Calculated properties

Calculations on CeVO$_3$ (Pm$\bar{3}$m) with TPSS (remark: doubtful) yield a unit-cell volume of 58.17 Å³ and a number of formula units Z of 1.